- Ru<sub>2</sub>IrGa<sub>3</sub> (#123): DFT-r2SCAN density of states at the Fermi level with spin-orbit coupling 0.60 per eV per atom
- La5Pd2Sn (I4/mcm): DFT-r2SCAN density of states at the Fermi level with spin-orbit coupling 0.92 per eV per atom
- BaPd<sub>4</sub>Sn<sub>4</sub> (#87): DFT-r2SCAN density of states at the Fermi level with spin-orbit coupling 0.23 per eV per atom
- YGeSb (#63): DFT-r2SCAN density of states at the Fermi level with spin-orbit coupling 0.26 per eV per atom
- Ba2PdAg3Bi4 (P-4m2): r2SCAN+rVV10 density of states at the Fermi level with spin-orbit coupling 0.32 per eV per atom
- Sr<sub>2</sub>Cu<sub>4</sub>InSn<sub>3</sub> (#115): DFT-r2SCAN density of states at the Fermi level with spin-orbit coupling 0.40 per eV per atom
- Zr<sub>2</sub>FeIr<sub>9</sub> (#123): DFT-r2SCAN density of states at the Fermi level with spin-orbit coupling 0.73 per eV per atom, E<sub>coh</sub> with spin-orbit coupling 6.65 eV/atom
- Y<sub>3</sub>Rh<sub>2</sub>IrZn<sub>3</sub> (#189): DFT-r2SCAN density of states at the Fermi level with spin-orbit coupling 0.50 per eV per atom, E<sub>coh</sub> with spin-orbit coupling 4.45 eV/atom